{"formula": "monoclinic BaCa2LaMnFeNb2O12", "sg": "Cc, monoclinic", "xc": "r2SCANh", "cell volume V [Å³]": 1017, "number of atoms in the cell": 80}
{"formula": "tetragonal Ba2Al4Si3As", "sg": "P-4m2, tetragonal", "xc": "r2SCAN", "unit-cell volume (10 atoms) [Å³]": 223.9}
{"formula": "triclinic ZnMn3O4", "sg": "P-1, triclinic", "xc": "r2SCAN+U", "volume of the conventional unit cell (Z = 2) [Å³]": 216.8}
{"formula": "monoclinic SbS", "sg": "C2/c, monoclinic", "xc": "r2SCAN+rVV10", "unit cell volume (32 atoms) [Å³]": 932.5}
{"formula": "Pd2Pt", "sg": "P-3m1", "xc": "r2SCAN", "cell volume [Å³]": 45.18, "number of formula units Z": 1, "volume per atom [Å³]": 15.06}
{"formula": "trigonal MoRuIrO6", "sg": "P-3m1, trigonal", "xc": "r2SCAN", "volume of the conventional unit cell (18 atoms) [Å³]": 175.4}
{"formula": "trigonal Hf6In2N", "sg": "P-3m1, trigonal", "xc": "r2SCAN", "unit cell volume (Z = 1) [Å³]": 175.6}
{"formula": "rhombohedral InGaO3", "sg": "R-3, rhombohedral", "xc": "SevenNet-l3i5 (machine-learned potential)", "unit-cell volume (hexagonal axes, 30 atoms) [Å³]": 348.2, "volume per atom [Å³]": 11.61}
{"formula": "monoclinic LuZnFeO4", "sg": "P2/m, monoclinic", "xc": "HSE06", "unit cell volume (14 atoms) [Å³]": 170.5, "volume per atom [Å³]": 12.18}
{"formula": "monoclinic CuCrP2S6", "sg": "P2_1/c, monoclinic", "xc": "r2SCAN+rVV10", "unit-cell volume (40 atoms) [Å³]": 787.2, "volume per atom [Å³]": 19.68}
{"formula": "rhombohedral Co12Zn3InN3", "sg": "R3m, rhombohedral", "xc": "r2SCAN", "cell volume (hexagonal axes) [Å³]": 617.3, "number of formula units Z": 3}
{"formula": "orthorhombic AlIn3AsBi3", "sg": "Pmm2, orthorhombic", "xc": "N12", "unit-cell volume [Å³]": 272.1, "number of atoms in the cell": 8}
{"formula": "zinc-blende CuCl", "sg": "F-43m", "xc": "PBE", "cell volume V (Z = 4) [Å³]": 159.7, "volume per atom [Å³]": 19.96}
{"formula": "orthorhombic Mg2CuZnO4", "sg": "Pmm2, orthorhombic", "xc": "rVV10", "unit cell volume [Å³]": 90.55, "number of formula units Z": 1, "volume per atom [Å³]": 11.32}
{"formula": "tetragonal Sr2NbO4", "sg": "I4/mmm, tetragonal", "xc": "r2SCAN+rVV10", "cell volume V (Z = 2) [Å³]": 202.6, "volume per atom [Å³]": 14.47}
{"formula": "MoB3", "sg": "R-3m", "xc": "PBEsol", "volume of the unit cell (hexagonal axes, 24 atoms) [Å³]": 200.8}
{"formula": "tetragonal Ge2C", "sg": "I-4m2, tetragonal", "xc": "HSE06", "volume of the unit cell [Å³]": 179.9, "number of atoms in the cell": 12}
{"formula": "In4PAs3", "sg": "I-42m", "xc": "r2SCAN", "cell volume [Å³]": 444.5, "number of formula units Z": 2}
{"formula": "rhombohedral RbO3I", "sg": "R3m, rhombohedral", "xc": "SevenNet-l3i5+D3(BJ) (machine-learned potential)", "volume of the conventional unit cell (hexagonal axes, 15 atoms) [Å³]": 281.7, "volume per atom [Å³]": 18.78}
{"formula": "rhombohedral Zn3Mo2N4", "sg": "R-3m, rhombohedral", "xc": "r2SCAN", "cell volume (hexagonal axes, Z = 3) [Å³]": 305.9}
{"formula": "orthorhombic Y(OH)F2", "sg": "Pna2_1, orthorhombic", "xc": "PBE", "conventional cell volume (20 atoms) [Å³]": 225.6}
{"formula": "Li6SeS2", "sg": "Immm", "xc": "PBE", "cell volume [Å³]": 293.6, "number of formula units Z": 2}
{"formula": "body-centered cubic La", "xc": "PBE", "cell volume V (2 atoms) [Å³]": 75.87, "volume per atom [Å³]": 37.94}
{"formula": "tetragonal Ag2MnGeS4", "sg": "I-42m, tetragonal", "xc": "PBEsol", "remark": "not the ground state", "cell volume V (Z = 2) [Å³]": 292.3, "volume per atom [Å³]": 18.27}